* amorphous Hf90Al5La5 oxynitride with 50% N: r2SCAN+rVV10 (remark: a learned potential made the glass) vibrational entropy at 300 K 2.50 k_B per atom, zero-point energy 67.8 meV/atom
* Ti4O5 (I4/m), +1% uniaxial strain along [001]: PBEsol+DMFT electronic heat capacity coefficient γ 12.366 mJ/(mol K²)
* zircon-type ZrSiO4: r2SCAN, quasi-harmonic to first order, at constant pressure, with the electrons' part, if any heat capacity at constant pressure at 300 K by r2SCAN 100.2 J/(mol K); vs experimental value: heat capacity = 98.4 J/(mol K) (zircon, 298 K)
* Sr2ZnBiSb (No. 11): r2SCAN+rVV10 energy above hull 24 meV/atom, cohesive energy 3.10 eV/atom, states at Fermi level 0.04 per eV per atom, unenhanced Sommerfeld coefficient 0.45 mJ/(mol K²), density 5.83 g/cm³, formation energy with spin-orbit coupling -0.906 eV/atom
* Ba4CaTa3O12 (No. 229): r²SCAN energy above hull 50 meV/atom, cohesive energy 6.66 eV/atom, states at Fermi level 0.27 per eV per atom, unenhanced Sommerfeld coefficient 12.8 mJ/(mol K²), density 7.64 g/cm³, formation energy with spin-orbit coupling -3.255 eV/atom
* LaPdBi (P63mc): r2SCAN+rVV10 energy above hull 44 meV/atom, cohesive energy 4.79 eV/atom, states at Fermi level 0.07 per eV per atom, unenhanced Sommerfeld coefficient 0.51 mJ/(mol K²), density 9.68 g/cm³, formation energy with spin-orbit coupling -1.025 eV/atom
* CaHfAsP (R3m): r²SCAN energy above hull 2 meV/atom, cohesive energy 5.08 eV/atom, states at Fermi level 0.11 per eV per atom, unenhanced Sommerfeld coefficient 1.00 mJ/(mol K²), density 6.17 g/cm³, formation energy with spin-orbit coupling -1.403 eV/atom
* HfNbSi (No. 62): r²SCAN energy above hull 0.0 meV/atom, cohesive energy 6.59 eV/atom, states at Fermi level 0.51 per eV per atom, unenhanced Sommerfeld coefficient 3.63 mJ/(mol K²), density 9.40 g/cm³, formation energy with spin-orbit coupling -0.771 eV/atom
* Ca2PtZn6 (No. 164): r²SCAN energy above hull 39 meV/atom, cohesive energy 2.50 eV/atom, states at Fermi level 0.37 per eV per atom, unenhanced Sommerfeld coefficient 7.92 mJ/(mol K²), density 6.89 g/cm³, formation energy with spin-orbit coupling -0.419 eV/atom
* Fe6IrPtAl8 (I4/mmm): PBEsol+DMFT electronic heat capacity coefficient γ 70.18 mJ/(mol K²)
* Sc11Mg9Rh4 (Cmmm): r²SCAN energy above hull 8 meV/atom, cohesive energy 3.77 eV/atom, states at Fermi level 0.79 per eV per atom, unenhanced Sommerfeld coefficient 44.6 mJ/(mol K²), density 3.68 g/cm³
* MgRu2Zn (No. 99): r²SCAN energy above hull 89 meV/atom, cohesive energy 3.99 eV/atom, states at Fermi level 0.31 per eV per atom, unenhanced Sommerfeld coefficient 2.92 mJ/(mol K²), density 8.36 g/cm³
* Ba6PdN (C2/m): r2SCAN+rVV10 energy above hull 50 meV/atom, cohesive energy 3.18 eV/atom, states at Fermi level 0.66 per eV per atom, unenhanced Sommerfeld coefficient 12.48 mJ/(mol K²), density 4.35 g/cm³
* Ti4CrBi2 (No. 140): r²SCAN energy above hull 0.0 meV/atom, cohesive energy 4.05 eV/atom, states at Fermi level 0.25 per eV per atom, unenhanced Sommerfeld coefficient 4.06 mJ/(mol K²), density 7.77 g/cm³, formation energy with spin-orbit coupling -0.202 eV/atom
* Ce4CI2BrCl2 (No. 12): r2SCAN+U states at Fermi level 0.40 per eV per atom, unenhanced Sommerfeld coefficient 9.5 mJ/(mol K²), density 5.15 g/cm³, states at Fermi level with spin-orbit coupling 0.45 per eV per atom
* CaAcMg2 (No. 225): r²SCAN energy above hull 4 meV/atom, cohesive energy 2.36 eV/atom, states at Fermi level 0.95 per eV per atom, unenhanced Sommerfeld coefficient 9.00 mJ/(mol K²), density 3.90 g/cm³, formation energy with spin-orbit coupling -0.106 eV/atom
* YAg2Al2 (No. 139): r²SCAN energy above hull 85 meV/atom, cohesive energy 3.72 eV/atom, states at Fermi level 0.44 per eV per atom, unenhanced Sommerfeld coefficient 5.20 mJ/(mol K²), density 5.96 g/cm³
* BaPdIn2Si (I4mm): r²SCAN energy above hull 56 meV/atom, cohesive energy 3.71 eV/atom, states at Fermi level 0.42 per eV per atom, unenhanced Sommerfeld coefficient 5.00 mJ/(mol K²), density 6.81 g/cm³
* MoGe (P4/nmm): PBEsol+DMFT electronic heat capacity coefficient γ 1.366 mJ/(mol K²)
* Li2MnCr3O8 (No. 12): r2SCAN+U energy above hull 12 meV/atom, states at Fermi level 0.07 per eV per atom, unenhanced Sommerfeld coefficient 2.2 mJ/(mol K²), density 4.26 g/cm³
* InSe3 (P1): r2SCAN+rVV10 vibrational entropy (50 K) 34.0 J/(mol K), vibrational entropy (100 K) 74.8 J/(mol K), vibrational entropy (200 K) 132.4 J/(mol K), vibrational entropy (298 K) 169.6 J/(mol K), vibrational entropy (600 K) 238.0 J/(mol K), vibrational entropy (1000 K) 288.4 J/(mol K)
* Sn2NbTe6 (No. 12): PBEsol+DMFT electronic heat capacity coefficient γ 12.186 mJ/(mol K²)
* Ti3VAl2N2 (No. 164), P-3m1 chemical order, 17% hetero-pairs: PBEsol+DMFT electronic heat capacity coefficient γ 14.232 mJ/(mol K²)
* BaCoRhAsP (No. 21), (1,1) superlattice: PBEsol+DMFT electronic heat capacity coefficient γ 14.525 mJ/(mol K²)